Simulation summary

| formula | symmetry | theory | distance to the next valence band [eV] |
|---|---|---|---|
| potassium actinium titanium oxide (K2Ac2Ti3O10) | I4/mmm | r²SCAN | 0.00 |
| Na6CdBr6Cl2 | Fm-3m | r2SCAN+rVV10 | 0.00 |
| AgN2HO6 | C2/c | r2SCAN+rVV10 | 0.17 |
| potassium uranium titanium nitride (K2UTiN4) | P2/m | r²SCAN | 0.72 |
| MgGeN2 | I-42d | r²SCAN | 0.08 |
| Mg6Sn2Si | Immm | r²SCAN | 0.01 |
| C14H6Dy2K2O18 | P-1 | r2SCAN+rVV10 | 0.13 |
| LaMgAuTe3 | P21/m | r2SCAN+rVV10 | 0.26 |
| C16H10BrNO4 | P-1 | r2SCAN+rVV10 | 0.00 |
| C6H9Cl3O3 | P2_1 | r2SCAN+rVV10 | 0.00 |
| CaHf(AsO4)2 | I-4m2 | r²SCAN | 0.07 |
| C3H8ON2 | P21212 | r2SCAN+rVV10 | 0.00 |